First-principles data

When ZnCuSe2 (R3m, No. 160) (wavelength: 633, thickness: 10) is calculated with PBEsol, the colour coordinate a* is 9, the b* value is -18, the chroma in the L*a*b* color space is 20, the solar absorptance of a flat surface is 59 %, the daylight transmittance at a film thickness of 10 nm is 89 % and the width of the spectral range with hyperbolic behavior is 0.00 eV.